DFT results

At the r²SCAN level, the PtSn IMC shows a reaction volume change ΔV/V_0 (elements → compound) of -5.33 %, a formation energy relative to the pure elements of -129.2 kJ/mol and an E(compound) − E(competing phases) of -24 kJ/mol. According to r²SCAN, Au-substituted Ni2Al3 (1 of 8 Ni sites) has a reaction volume change ΔV/V_0 (elements → compound) of -0.882 %, a formation energy relative to the pure elements of -0.607 eV/atom and an E(compound) − E(competing phases) of 0.015 eV/atom. At the r²SCAN level, CuSn with Ag on 1 of 10 Cu sites shows a reaction volume change ΔV/V_0 (elements → compound) of -3.79 %, a formation energy relative to the pure elements of -0.0344 eV/atom and an E(compound) − E(competing phases) of 0.0132 eV/atom. At the r²SCAN level, Pd2Zn shows a reaction volume change ΔV/V_0 (elements → compound) of -2.96 %, a formation energy relative to the pure elements of -141.6 kJ/mol and an E(compound) − E(competing phases) of -25.2 kJ/mol. At the r²SCAN level, Al-substituted CuSn (2 of 10 Sn sites) (remark: it fails the test of stability) shows a reaction volume change ΔV/V_0 (elements → compound) of -2.86 %, a formation energy relative to the pure elements of -0.0444 eV/atom and an E(compound) − E(competing phases) of 0.0588 eV/atom. According to r²SCAN, co-substituted Ni3Sn4 (Ag on 2/9 Ni sites, Sb on 2/12 Sn sites) has a reaction volume change ΔV/V_0 (elements → compound) of -10.4 %, a formation energy relative to the pure elements of -0.153 eV/atom and an E(compound) − E(competing phases) of 0.042 eV/atom. At the r²SCAN level, Ag-substituted Cu5Sn4 (3 of 15 Cu sites) shows a reaction volume change ΔV/V_0 (elements → compound) of -4.13 %, a formation energy relative to the pure elements of -0.00289 eV/atom and an E(compound) − E(competing phases) of 0.044 eV/atom. According to r²SCAN, CuGa2 with Al on 1 of 14 Ga sites has a reaction volume change ΔV/V_0 (elements → compound) of -7.71 %, a formation energy relative to the pure elements of -0.0826 eV/atom and an E(compound) − E(competing phases) of 0.0072 eV/atom. According to r²SCAN, Au-substituted Pd3Bi (5 of 24 Pd sites) has a reaction volume change ΔV/V_0 (elements → compound) of -13.7 %, a formation energy relative to the pure elements of -0.217 eV/atom and an E(compound) − E(competing phases) of 0.0094 eV/atom. At the r²SCAN level, the Pd5Al IMC shows a reaction volume change ΔV/V_0 (elements → compound) of -3.07 %, a formation energy relative to the pure elements of -274.2 kJ/mol, an E(compound) − E(competing phases) of -31.8 kJ/mol, an elastic modulus (E) of 149 GPa, a modulus of hydrostatic compression of 177 GPa and an elastic shear modulus of 55 GPa. According to r²SCAN, Pb-substituted Ni3Sn (3 of 6 Sn sites) (remark: it fails the test of stability) has a reaction volume change ΔV/V_0 (elements → compound) of -15.1 %, a formation energy relative to the pure elements of 0.00912 eV/atom and an E(compound) − E(competing phases) of 0.092 eV/atom. At the r²SCAN level, Pb-substituted AgIn2 (6 of 16 In sites) shows a reaction volume change ΔV/V_0 (elements → compound) of -2.55 %, a formation energy relative to the pure elements of -0.00632 eV/atom and an E(compound) − E(competing phases) of 0.029 eV/atom. At the r²SCAN level, Pt-substituted Ni3Sn2 (5 of 12 Ni sites) shows a reaction volume change ΔV/V_0 (elements → compound) of -11.64 %, a formation energy relative to the pure elements of -0.4072 eV/atom and an E(compound) − E(competing phases) of 0.0272 eV/atom. At the r²SCAN level, Al-substituted Ag5Zn8 (3 of 16 Zn sites) shows a reaction volume change ΔV/V_0 (elements → compound) of -0.699 %, a formation energy relative to the pure elements of -0.0166 eV/atom and an E(compound) − E(competing phases) of 0.016 eV/atom. According to r²SCAN, Pd-substituted Au8Al3 (3 of 32 Au sites) has a reaction volume change ΔV/V_0 (elements → compound) of -2.31 %, a formation energy relative to the pure elements of -0.331 eV/atom and an E(compound) − E(competing phases) of 0.0064 eV/atom. At the r²SCAN level, Pt-substituted Cu5Sn4 (3 of 15 Cu sites) shows a reaction volume change ΔV/V_0 (elements → compound) of -6.58 %, a formation energy relative to the pure elements of -0.1821 eV/atom and an E(compound) − E(competing phases) of 0.0150 eV/atom.